Simulation summary

Pd2Al5 (C2/c) / r2SCAN (remark: metallic, and in good metals electrons carry most of the heat) / Pugh ratio (K/G) 2.12 / longitudinal wave velocity 6.23 km/s / transverse sound velocity 3.35 km/s / mean sound velocity vm 3.74 km/s / Debye temperature θD 443 K / minimal lattice thermal conductivity (k_min) 1.1 W m-1 K-1
K2CuCoH6, (11-20)-oriented slab, about 11 Å thick (on the ordered crystal's own axes), with Cl for the outermost H / HSE06 / VBM depth below vacuum 6.23 eV
Mo3Po2S4 (#63) / HSE06+D3 / calculated energy band gap 0.88 eV
KBaOF (#160) / r2SCAN shifted to the HSE06 gap / long-wavelength limit of the optical refractive index n∞ 1.67 / high-frequency relative permittivity 2.78 / index of refraction at 589 nm 1.69 / double refraction at long wavelengths 0.056 / birefringence at a wavelength of 589 nm 0.062 / Abbe number (νd) 39
MgSc2Ge2 (#127) / SCAN (remark: doubtful: it includes the strain energy of another functional's geometry) / formation energy -0.78 eV/atom
NbPt2/c-BN (001) interface / r2SCAN / interfacial energy 3.91 J m-2
In6WO12 (#148) / r2SCAN / vibrational contribution to the free energy at 50 K 62 meV atom⁻¹ / vibrational contribution to the free energy at 100 K 60 meV atom⁻¹ / vibrational contribution to the free energy at 200 K 50 meV atom⁻¹ / vibrational contribution to the free energy at 298 K 31 meV atom⁻¹ / vibrational contribution to the free energy at 600 K -61 meV atom⁻¹ / vibrational contribution to the free energy at 1000 K -240 meV atom⁻¹
Y2ScZn3 (#123) / r2SCAN / Y 4d partial density of states at the Fermi level per eV per Y atom 1.41 / Sc 3d partial density of states at the Fermi level per eV per Sc atom 1.35 / Zn 3d partial density of states at the Fermi level per eV per Zn atom 0.022
C6H7ClO3 (#62) / r2SCAN+rVV10 / me*[001] 4.9 m_e / electron effective mass along the b axis 13 m_e / conduction-band effective mass along a 20 m_e
Ag3BiS3 (#161) / r2SCAN shifted to the HSE06 gap+SOC / calculated energy difference ΔE (absorption onset minus band gap) 0.72 eV / photon energy at which the direct absorption coefficient reaches 10 μm⁻¹ 2.42 eV / 589 nm absorption coefficient due to k-conserving transitions 1.9 per μm / ideal solar cell efficiency η (thickness L = 0.5 μm, direct absorption) 14.1 %
Zr4MnGa3 (#25) / r2SCAN / average volume per atom 19.2 Å3/atom
ordered Sr0.5Ca0.5Au2 (#191) / r2SCAN / C_abs/V of a small sphere in water (400–700 nm) 24 μm²/μm³ / C_abs/V of a small sphere in water (700–1350 nm) 14 μm²/μm³
NbRuRhPt (#47) / r2SCAN / zz component of the Nb electric-field-gradient tensor in its principal axis system -0.54 ×10²¹ V/m² / abs(CQ) for Nb 4.20 MHz / highest nuclear quadrupole resonance frequency of niobium 0.690 MHz / zz component of the Ru electric-field-gradient tensor in its principal axis system -3.96 ×10²¹ V/m²
ordered Sn0.5Ge0.5 (#156), at 3 GPa / HSE06 (remark: without LO-TO splitting) / maximum zone-center phonon frequency (no LO-TO splitting) 259 cm⁻¹
PrRe2 (#194) / r2SCAN / interband contribution to ε2 at 0.5 eV 110 / interband contribution to ε2 at 0.75 eV 93 / interband contribution to ε2 at 1 eV 69 / interband contribution to ε2 at 1.25 eV 48 / interband contribution to ε2 at 1.5 eV 40 / interband contribution to ε2 at 2 eV 29
AgMo3O4(PO4)3 (#2) / r2SCAN+U shifted to the HSE06 gap / refractive index at 589 nm for light polarized at 35° to a 1.96 / refractive index at 589 nm at 36° to the c axis 2.05 / index of refraction at 37° to the b-axis for a wavelength of 589 nm 2.16
ScZrIn3 (P21/c) / r2SCAN / zz component of the Sc electric-field-gradient tensor in its principal axis system -1.28 ×10²¹ V/m² / electric field gradient asymmetry η at the scandium nucleus 0.50 / abs(CQ) for Sc 6.81 MHz / highest nuclear quadrupole resonance frequency of scandium 1.42 MHz / zz component of the Zr electric-field-gradient tensor in its principal axis system 4.31 ×10²¹ V/m² / electric field gradient asymmetry η at the zirconium nucleus 0.26
Ruddlesden–Popper Ba3Sn2O7 / r2SCAN / average volume per atom 15.5 Å3/atom
ZrVTe4 (P2/m), sheet, 2 layers / rVV10 (remark: doubtful) / density of states within about 0.2 eV of the Fermi energy 0.569 states/eV per atom / near-EF spin polarization 62.09 %
PbBrF (P4/nmm) / r2SCAN shifted to the HSE06 gap+SOC / photon energy at which the direct absorption coefficient reaches 1 μm⁻¹ 3.98 eV / calculated energy difference ΔE (absorption onset minus band gap) 0.79 eV / photon energy at which the direct absorption coefficient reaches 10 μm⁻¹ 4.10 eV / 589 nm absorption coefficient due to k-conserving transitions 0.00 per μm / ideal solar cell efficiency η (thickness L = 0.5 μm, direct absorption) 0.2 %
Fe3GaSn2 (#191) / r2SCAN / formation energy 0.00 eV/atom
BeCd2SeTe2 (Imm2) / evGW@r2SCAN / calculated energy band gap 2.16 eV
Y2Ru2Ga2C (#12) / r2SCAN / 4p orbital population per Ga atom (occupied states) 2.3 / EF-referenced center of mass of the occupied Ga 4p partial DOS -2.45 eV / 2p orbital population per C atom (occupied states) 3.0 / EF-referenced center of mass of the occupied C 2p partial DOS -4.46 eV
Ti2MoRh (#123) / r2SCAN / zz component of the Ti electric-field-gradient tensor in its principal axis system 0.12 ×10²¹ V/m² / electric field gradient asymmetry η at the titanium nucleus 0.00 / abs(CQ) for Ti 0.729 MHz / highest nuclear quadrupole resonance frequency of titanium 0.156 MHz / zz component of the Mo electric-field-gradient tensor in its principal axis system 8.51 ×10²¹ V/m² / electric field gradient asymmetry η at the molybdenum nucleus 0.00